Crystal & Symmetry & Functional & Result \\
\hline
orthorhombic Pd4Cu3Au & Pmma, #51 & r2SCAN & volume of the unit cell 225.8 Å³; number of formula units Z 2 \\
double perovskite Ba2FeMoO6 & - & MACE-MPA-0 (machine-learned potential) & conventional cell volume 552.8 Å³; number of formula units Z 4 \\
orthorhombic TaVRe & Imma, #74 & r2SCAN & cell volume V 186.8 Å³; number of atoms in the cell 12 \\
rhombohedral PbBi2SnO6 & R3, #146 & HSE06 & conventional cell volume (hexagonal axes, 30 atoms) 484.6 Å³ \\
Li2CrSb & I4/mmm & PBE & volume of the unit cell 142.6 Å³; number of formula units Z 2; volume per atom 17.82 Å³ \\
trigonal AlB2P2Sb & P3m1, #156 & PET-OMAD-S (machine-learned potential) & cell volume (Z = 1) 99.04 Å³ \\
trigonal Zr2TiPb2C2 & P-3m1, #164 & r2SCAN & volume of the unit cell (7 atoms) 125.9 Å³ \\
Ta7Pt6 & R-3m & r2SCAN & unit cell volume (hexagonal axes) 652.6 Å³; number of formula units Z 3; volume per atom 16.73 Å³ \\
monoclinic Hf2Ti2Se5Te3 & Pm, #6 & r2SCAN+D3(BJ) & cell volume 311.2 Å³; number of atoms in the cell 12; volume per atom 25.93 Å³ \\
orthorhombic Ba5Sb2O2 & Ima2, #46 & r2SCAN & cell volume 1268 Å³; number of formula units Z 4 \\
Tm & Fm-3m & r2SCAN & cell volume (4 atoms) 120.4 Å³ \\
orthorhombic K2Li2TiSe4 & C222, #21 & r2SCAN+D3(BJ)+SOC & unit-cell volume (Z = 2) 469.8 Å³ \\
tetragonal ZrPd2Cu & I4/mmm, #139 & SevenNet-0 (machine-learned potential) & unit cell volume (8 atoms) 128.2 Å³ \\
cubic MnCoNiZn & F-43m, #216 & PET-OMat-S (machine-learned potential) & cell volume 188.3 Å³; number of atoms in the cell 16; volume per atom 11.77 Å³ \\
NiTe2 & R-3m & r2SCAN+D3(BJ) & volume of the conventional unit cell (hexagonal axes, Z = 3) 224.9 Å³ \\
TiNi3Ge2 & P63/mmc & SevenNet-0 (machine-learned potential) & cell volume (12 atoms) 155.0 Å³; volume per atom 12.92 Å³ \\